## SnNi2Y2 (P4/mbm)
r²SCAN results
ΔEf: -0.6 eV per atom

## PdNF (P-1)
HSE results
computed minimum direct energy gap: 0.82 eV
computed SOC-corrected band gap: 0.58 eV
computed lowest direct energy gap with spin–orbit effects: 0.84 eV

## MoTaN (P4/nmm)
r²SCAN results
intraband plasma energy at the r2SCAN level: 5.53 eV
300 K resistivity of 8-nm-wide square nanowires calculated with the r²SCAN functional: 23.9 μΩ cm
electrical resistivity due to phonon scattering at 77 K, calculated with Ziman's formula and the r2SCAN functional: 1.71 μΩ cm
electron transport lifetime τtr at 300 K (Drude model, r2SCAN): 12.9 fs
temperature coefficient of the phonon-limited resistivity at 300 K in r2SCAN: 0.386 % per K
ρ_max/ρ_min over crystal directions in r2SCAN: 7.36

## Fe6O7F5 (Pm)
r2SCAN+U results
3d-projected electron count per Fe site in the occupied bands: 5.6
centroid of the occupied Fe 3d PDOS (E_VBM = 0): -5.63 eV
2p-projected electron count per O site in the occupied bands: 5.1
centroid of the occupied O 2p PDOS (E_VBM = 0): -2.54 eV
2p-projected electron count per F site in the occupied bands: 5.7
centroid of the occupied F 2p PDOS (E_VBM = 0): -4.44 eV

## Co3MnB4 (Pm), double counting: fixed, kelvin: 300
r2SCAN+DMFT at 300 K with a fixed double counting, paramagnetic results
charge gap of the paramagnetic DMFT solution: 0.0 eV
DMFT long-time local moment along one axis in the paramagnetic state, maximum over sites: 0.48 μB
maximum DMFT instantaneous local moment √⟨m_z²⟩: 2.01 μB

## NiTbGe (Pnma)
r²SCAN results
average Bader volume per Tb atom: 16.5 Å³
average Bader volume per Ni atom: 16.1 Å³
average Bader volume per Ge atom: 20.5 Å³

## Cu2MnInS4 (I-42m)
r²SCAN results
ħω_p: 2.40 eV
√⟨v_F²⟩: 3.24 ×10⁵ m/s
interconnect figure of merit ρλ: 31.1 ×10⁻¹⁶ Ω m²
lowest plasma frequency ωp: 2.35 eV
plasma frequency along the direction where it is highest: 2.48 eV
resistivity–mean free path product along the best axis: 29.0 ×10⁻¹⁶ Ω m²

## Al4RuCo3 (P4/mmm)
r²SCAN results
remark: metallic, and in good metals electrons carry most of the heat
Pugh's ductility index (B/G): 1.40
longitudinal acoustic velocity: 7.27 km s⁻¹
S-wave velocity VS: 4.40 km s⁻¹
average speed of sound: 4.86 km s⁻¹
Debye temperature: 634 K
κ_min: 1.7 W m⁻¹ K⁻¹

## AlCr4 (I4/m)
r²SCAN results
K0: 235 GPa

## PtCoSc3 (P-1)
r²SCAN results
average Bader volume per Sc atom: 11.8 Å³
average Bader volume per Co atom: 23.1 Å³
average Bader volume per Pt atom: 33.4 Å³

## SnZn4Au5 (P4/mmm)
r²SCAN results
width of the photon-energy range with hyperbolic dispersion: 0.00 eV
average imaginary part of the interband relative permittivity (800–2500 nm): 62

## Ga2Sc6C (Fm-3m)
r²SCAN results
ħω_p (intraband, unscreened): 2.24 eV
ħω of the lowest plasmon: 14.05 eV
Q_LSP (−ε′/ε″) at 633 nm: 0.11
total solar absorptance of an opaque surface: 51 %
luminous transmittance of a 10 nm thick film: 33 %
average imaginary part of the interband relative permittivity (800–2500 nm): 24